Calculated properties

HSE06, on the structure from r²SCAN+U, of the electrons alone, at long wavelengths run on tetragonal FeB2O4 [No. 82] finished: birefringence = 0.072, refractive index = 1.827
HSEsol, of the electrons alone, at long wavelengths run on Mg2HgTe3 [Cc] finished: birefringence = 0.027, refractive index = 2.530
r²SCAN, of the electrons alone, at long wavelengths run on ScAl16N17 [Cmc21] finished: birefringence = 0.047, refractive index = 2.087